Ca$_6$Ge$_2$O (P2$_1$/c) by r²SCAN shifted to the HSE06 gap → calculated onset energy in excess of the band gap E$_g$ 0.42 eV, absorption threshold for vertical transitions at α = 10 μm⁻¹ 1.40 eV, coefficient of direct absorption for 589 nm light 31 per μm, η$_{max}$ of an ideal 0.5 μm thick solar cell (direct transitions only) 19.1 %
Ti$_3$C$_2$O (C2/m) by r²SCAN → EFG tensor eigenvalue V$_{zz}$ for O -0.40 ×10²¹ V/m², asymmetry parameter η of the O EFG tensor 0.28, magnitude of C$_Q$(O) 0.246 MHz, highest pure quadrupole resonance frequency of oxygen 0.073 MHz